DFT results

Ni3Ga9Si (P63/mmc) by DFT (PBE) -> magnetic moment 0.00 μB/formula unit
BaSiF6 (R-3m) by r²SCAN+rVV10 -> magnetic moment 0.00 μB/formula unit
CsNiCl3 (P63/mmc) by HSEsol (remark: other calculations of this phase find no net moment) -> magnetic moment 2.0 μB/formula unit
CaAuGaO4 (Pnna) by DFT (r2SCAN) -> magnetic moment 0.00 μB/formula unit
monoclinic Li3CrV4O8 (C2/m) by r²SCAN+U -> magnetic moment 3.00 μB/formula unit
CBi2 (P-3m1) by r²SCAN+rVV10 -> magnetic moment 0.00 μB/formula unit
monoclinic Pd4InAl (P2_1/m) by r²SCAN+rVV10 -> magnetic moment 0.00 μB/formula unit
rhombohedral Sc3Rh4Zn (R-3m) by DFT (r2SCAN) -> magnetic moment 0.00 μB/formula unit
trigonal Cs2PuF6 (P-3m1) by DFT (r2SCAN) (remark: the magnetic order is undecided) -> magnetic moment 4.00 μB/formula unit
trigonal ScTe2 (P-3m1) by r²SCAN+rVV10 -> magnetic moment 0.00 μB/formula unit
hexagonal zirconium dibromide (ZrBr2) (P6_3/mmc) by HSE06+D3 -> magnetic moment 0.00 μB/formula unit
AlB2-type terbium diboride by BLYP+U+SOC (remark: other calculations of this phase find no net moment) -> magnetic moment 6.21 μB/formula unit
Sr3PbO (P63/mmc) by DFT (r2SCAN) -> magnetic moment 0.00 μB/formula unit
tetragonal Sr2IrNiO6 (I4/m) by r²SCAN+rVV10 (remark: other calculations of this phase find no net moment) -> magnetic moment 4.97 μB/formula unit
tetragonal Ag4Zn3 (I4/mmm) by r²SCAN+rVV10 -> magnetic moment 0.00 μB/formula unit
trigonal La6Al6Sn36Sb11 (P-3m1) by DFT (r2SCAN) -> magnetic moment 0.00 μB/formula unit
tetragonal TlF2 (P4/mmm) by hybrid DFT (HSE06) -> magnetic moment 0.00 μB/formula unit
cubic TiWMoMn (F-43m) by DFT (r2SCAN) -> magnetic moment 0.71 μB/formula unit
trigonal HgAs2O6 (P-31m) by r²SCAN+rVV10 -> magnetic moment 0.00 μB/formula unit
Mn2FeNi (P4mm) by DFT-LDA (remark: doubtful; other calculations of this phase find no net moment) -> magnetic moment 1.76 μB/formula unit
tetragonal TiNiAl2 (I4/mmm) by DFT (PBE) (remark: another spin order may be lower) -> magnetic moment 1.03 μB/formula unit
tetragonal HfV6Rh (P4mm) by DFT (r2SCAN) -> magnetic moment 0.00 μB/formula unit
tetragonal ReRh5Ni2 (I4/mmm) by v2-sregTM (remark: another spin order may be lower) -> magnetic moment 1.38 μB/formula unit
orthorhombic Mg2GaCrN4 (Pmn2_1) by DFT (r2SCAN) -> magnetic moment 1.00 μB/formula unit
dimorphite (As4S3) (Pnma) by r²SCAN+rVV10 -> magnetic moment 0.00 μB/formula unit
monoclinic Sc3ZrO (Cm) by r²SCAN+rVV10 -> magnetic moment 0.00 μB/formula unit
monoclinic Ca2NbWO6 (P2_1/c) by DFT (r2SCAN) -> magnetic moment 0.00 μB/formula unit
monoclinic PbGe3S4 (Pm) by r²SCAN+rVV10 -> magnetic moment 0.00 μB/formula unit
Cs2ReF2I4 (I4/mmm) by BEEF-vdW (remark: another spin order may be lower) -> magnetic moment 3.00 μB/formula unit
rhombohedral ZnGaF6 (R-3) by DFT (r2SCAN) -> magnetic moment 1.00 μB/formula unit
orthorhombic RhCuGa2 (Cmme) by DFT (r2SCAN) -> magnetic moment 0.00 μB/formula unit
monoclinic EuZr(PO4)2 (C2/m) by DFT (r2SCAN) (remark: the magnetic order is undecided) -> magnetic moment 7.00 μB/formula unit